DFT results

Hf2TiZn3 [#123] by r2SCAN meta-GGA (remark: metallic, and in good metals electrons carry most of the heat) => ratio of bulk modulus to shear modulus 2.25, compressional wave velocity 4.49 km s⁻¹, transverse wave speed c_T 2.37 km s⁻¹, mean sound speed 2.65 km s⁻¹, Debye temperature θ_D 308 K, glass limit of κ_lat 0.78 W m⁻¹ K⁻¹
Mn3Pd12In [#123] by r2SCAN meta-GGA (remark: metallic, and in good metals electrons carry most of the heat) => ratio of bulk modulus to shear modulus 3.17, compressional wave velocity 4.63 km s⁻¹, transverse wave speed c_T 2.18 km s⁻¹, mean sound speed 2.46 km s⁻¹, Debye temperature θ_D 296 K, glass limit of κ_lat 0.82 W m⁻¹ K⁻¹
Cu2F3 [#44] by r2SCAN meta-GGA (remark: metallic, and in good metals electrons carry most of the heat) => ratio of bulk modulus to shear modulus 2.90, compressional wave velocity 3.35 km s⁻¹, transverse wave speed c_T 1.63 km s⁻¹, mean sound speed 1.83 km s⁻¹, Debye temperature θ_D 236 K, glass limit of κ_lat 0.69 W m⁻¹ K⁻¹
SrPdAgAs2 [#129] by r2SCAN meta-GGA (remark: metallic, and in good metals electrons carry most of the heat) => ratio of bulk modulus to shear modulus 2.64, compressional wave velocity 4.14 km s⁻¹, transverse wave speed c_T 2.08 km s⁻¹, mean sound speed 2.33 km s⁻¹, Debye temperature θ_D 251 K, glass limit of κ_lat 0.61 W m⁻¹ K⁻¹
Mg2PdAl [P63/mmc] by r2SCAN meta-GGA (remark: metallic, and in good metals electrons carry most of the heat) => ratio of bulk modulus to shear modulus 1.76, compressional wave velocity 5.81 km s⁻¹, transverse wave speed c_T 3.30 km s⁻¹, mean sound speed 3.67 km s⁻¹, Debye temperature θ_D 417 K, glass limit of κ_lat 1.0 W m⁻¹ K⁻¹
ZrTi2C3 [#164] by r2SCAN meta-GGA (remark: metallic, and in good metals electrons carry most of the heat) => ratio of bulk modulus to shear modulus 1.38, compressional wave velocity 9.35 km s⁻¹, transverse wave speed c_T 5.67 km s⁻¹, mean sound speed 6.27 km s⁻¹, Debye temperature θ_D 836 K, glass limit of κ_lat 2.3 W m⁻¹ K⁻¹
Ti2Nb2Rh [I4/mmm] by r2SCAN meta-GGA (remark: metallic, and in good metals electrons carry most of the heat) => ratio of bulk modulus to shear modulus 3.09, compressional wave velocity 5.58 km s⁻¹, transverse wave speed c_T 2.65 km s⁻¹, mean sound speed 2.98 km s⁻¹, Debye temperature θ_D 350 K, glass limit of κ_lat 0.94 W m⁻¹ K⁻¹
Mg3HfPt12 [#123] by r2SCAN meta-GGA (remark: metallic, and in good metals electrons carry most of the heat) => ratio of bulk modulus to shear modulus 2.30, compressional wave velocity 4.41 km s⁻¹, transverse wave speed c_T 2.31 km s⁻¹, mean sound speed 2.59 km s⁻¹, Debye temperature θ_D 310 K, glass limit of κ_lat 0.81 W m⁻¹ K⁻¹
PtCuZn [#44] by r2SCAN meta-GGA (remark: metallic, and in good metals electrons carry most of the heat) => ratio of bulk modulus to shear modulus 3.60, compressional wave velocity 4.29 km s⁻¹, transverse wave speed c_T 1.93 km s⁻¹, mean sound speed 2.18 km s⁻¹, Debye temperature θ_D 272 K, glass limit of κ_lat 0.80 W m⁻¹ K⁻¹
CrV2O4 [#88] by r²SCAN+U => ratio of bulk modulus to shear modulus 2.07, compressional wave velocity 7.29 km s⁻¹, transverse wave speed c_T 3.95 km s⁻¹, mean sound speed 4.41 km s⁻¹, Debye temperature θ_D 596 K, glass limit of κ_lat 1.7 W m⁻¹ K⁻¹
Sr5GeSb2 [#62] by r²SCAN+rVV10 => ratio of bulk modulus to shear modulus 1.43, compressional wave velocity 3.64 km s⁻¹, transverse wave speed c_T 2.19 km s⁻¹, mean sound speed 2.42 km s⁻¹, Debye temperature θ_D 220 K, glass limit of κ_lat 0.41 W m⁻¹ K⁻¹
Y2MgZn4Ga3 [#115] by r2SCAN meta-GGA (remark: metallic, and in good metals electrons carry most of the heat) => ratio of bulk modulus to shear modulus 1.61, compressional wave velocity 4.91 km s⁻¹, transverse wave speed c_T 2.86 km s⁻¹, mean sound speed 3.17 km s⁻¹, Debye temperature θ_D 357 K, glass limit of κ_lat 0.85 W m⁻¹ K⁻¹
La3Ni8Sn [#160] by r2SCAN meta-GGA (remark: metallic, and in good metals electrons carry most of the heat) => ratio of bulk modulus to shear modulus 3.88, compressional wave velocity 4.16 km s⁻¹, transverse wave speed c_T 1.82 km s⁻¹, mean sound speed 2.06 km s⁻¹, Debye temperature θ_D 244 K, glass limit of κ_lat 0.69 W m⁻¹ K⁻¹
Pt8In2Bi [#123] by r2SCAN meta-GGA (remark: metallic, and in good metals electrons carry most of the heat) => ratio of bulk modulus to shear modulus 3.22, compressional wave velocity 3.91 km s⁻¹, transverse wave speed c_T 1.83 km s⁻¹, mean sound speed 2.06 km s⁻¹, Debye temperature θ_D 237 K, glass limit of κ_lat 0.63 W m⁻¹ K⁻¹
BaLaB12 [Fm-3m] by r2SCAN meta-GGA (remark: metallic, and in good metals electrons carry most of the heat) => ratio of bulk modulus to shear modulus 1.16, compressional wave velocity 8.90 km s⁻¹, transverse wave speed c_T 5.64 km s⁻¹, mean sound speed 6.20 km s⁻¹, Debye temperature θ_D 840 K, glass limit of κ_lat 2.3 W m⁻¹ K⁻¹
MgZr3Mn2 [#123] by r2SCAN meta-GGA (remark: metallic, and in good metals electrons carry most of the heat) => ratio of bulk modulus to shear modulus 1.73, compressional wave velocity 4.85 km s⁻¹, transverse wave speed c_T 2.77 km s⁻¹, mean sound speed 3.08 km s⁻¹, Debye temperature θ_D 336 K, glass limit of κ_lat 0.78 W m⁻¹ K⁻¹
ScMgAgIn [F-43m] by r2SCAN meta-GGA (remark: metallic, and in good metals electrons carry most of the heat) => ratio of bulk modulus to shear modulus 2.32, compressional wave velocity 4.36 km s⁻¹, transverse wave speed c_T 2.28 km s⁻¹, mean sound speed 2.55 km s⁻¹, Debye temperature θ_D 278 K, glass limit of κ_lat 0.67 W m⁻¹ K⁻¹
SrMg2VF8 [#65] by r²SCAN+U => ratio of bulk modulus to shear modulus 2.65, compressional wave velocity 6.13 km s⁻¹, transverse wave speed c_T 3.07 km s⁻¹, mean sound speed 3.45 km s⁻¹, Debye temperature θ_D 434 K, glass limit of κ_lat 1.2 W m⁻¹ K⁻¹
C13H12AgN3O3 [#2] by r²SCAN+rVV10 => ratio of bulk modulus to shear modulus 3.16, compressional wave velocity 3.66 km s⁻¹, transverse wave speed c_T 1.73 km s⁻¹, mean sound speed 1.94 km s⁻¹, Debye temperature θ_D 273 K, glass limit of κ_lat 0.88 W m⁻¹ K⁻¹
BaCuCrF7 [Cc] by r²SCAN+U => ratio of bulk modulus to shear modulus 2.42, compressional wave velocity 4.66 km s⁻¹, transverse wave speed c_T 2.40 km s⁻¹, mean sound speed 2.69 km s⁻¹, Debye temperature θ_D 341 K, glass limit of κ_lat 0.95 W m⁻¹ K⁻¹
Mg2Rh5SiB2 [#127] by r2SCAN meta-GGA (remark: metallic, and in good metals electrons carry most of the heat) => ratio of bulk modulus to shear modulus 2.04, compressional wave velocity 6.63 km s⁻¹, transverse wave speed c_T 3.61 km s⁻¹, mean sound speed 4.02 km s⁻¹, Debye temperature θ_D 518 K, glass limit of κ_lat 1.4 W m⁻¹ K⁻¹
ScZr2Ir2 [Cmcm] by r2SCAN meta-GGA (remark: metallic, and in good metals electrons carry most of the heat) => ratio of bulk modulus to shear modulus 2.41, compressional wave velocity 4.69 km s⁻¹, transverse wave speed c_T 2.42 km s⁻¹, mean sound speed 2.71 km s⁻¹, Debye temperature θ_D 306 K, glass limit of κ_lat 0.76 W m⁻¹ K⁻¹
Eu2Cu(SO4)2(TeO3)2 [#2] by r2SCAN meta-GGA => ratio of bulk modulus to shear modulus 1.79, compressional wave velocity 4.28 km s⁻¹, transverse wave speed c_T 2.42 km s⁻¹, mean sound speed 2.69 km s⁻¹, Debye temperature θ_D 334 K, glass limit of κ_lat 0.88 W m⁻¹ K⁻¹
LiBa4CuO4(CO3)2 [#121] by r2SCAN meta-GGA => ratio of bulk modulus to shear modulus 2.07, compressional wave velocity 4.89 km s⁻¹, transverse wave speed c_T 2.65 km s⁻¹, mean sound speed 2.96 km s⁻¹, Debye temperature θ_D 365 K, glass limit of κ_lat 0.97 W m⁻¹ K⁻¹